DFT results

PBEsol run on rhombohedral CuScO₂ finished: cell volume (hexagonal axes) = 150.4 Å³, number of formula units Z = 3, volume per atom = 12.53 Å³
LAK run on Pt2 Ta5 Ti1 in P-4m2 finished: cell volume = 140.3 Å³, number of atoms in the cell = 8
r2SCAN run on Cd1 Pb3 S4 in R-3m finished: cell volume (hexagonal axes) = 598.3 Å³, number of atoms in the cell = 24
PBEsol run on Au2 Cu1 La2 Pt3 in Cm finished: cell volume (16 atoms) = 316.0 Å³